Computed values

r²SCAN run on orthorhombic cesium tetrafluoroantimonate(III) (Pbam, #55) finished: electrons per atom (filled shells, Cs 5p) = 6.0, band centre from the valence band top (filled shells, Cs 5p) = -5.86 eV, electrons per atom (filled shells, Sb 5s) = 1.6, band centre from the valence band top (filled shells, Sb 5s) = -5.07 eV, electrons per atom (filled shells, Sb 5p) = 1.2, band centre from the valence band top (filled shells, Sb 5p) = -3.56 eV
r²SCAN run on tetragonal SrCdInGa₂ (I4̄m2, #119) finished: electrons per atom (filled shells, Cd 4d) = 9.9, band centre from the Fermi level (filled shells, Cd 4d) = -9.38 eV, electrons per atom (filled shells, In 5s) = 1.1, band centre from the Fermi level (filled shells, In 5s) = -6.10 eV, electrons per atom (filled shells, In 5p) = 2.4, band centre from the Fermi level (filled shells, In 5p) = -3.44 eV
r²SCAN+rVV10 run on triclinic C₁₅H₁₅Cl₂N₅OPd (P1̄, #2) finished: electrons per atom (filled shells, Pd 4d) = 8.7, band centre from the valence band top (filled shells, Pd 4d) = -1.58 eV, electrons per atom (filled shells, C 2p) = 2.7, band centre from the valence band top (filled shells, C 2p) = -5.04 eV, electrons per atom (filled shells, O 2p) = 4.6, band centre from the valence band top (filled shells, O 2p) = -3.21 eV
r²SCAN run on NbMnSi (P-62m) finished: electrons per atom (filled shells, Nb 4d) = 4.5, band centre from the Fermi level (filled shells, Nb 4d) = -2.44 eV, electrons per atom (filled shells, Mn 3d) = 5.8, band centre from the Fermi level (filled shells, Mn 3d) = -2.39 eV, electrons per atom (filled shells, Si 3p) = 3.0, band centre from the Fermi level (filled shells, Si 3p) = -3.64 eV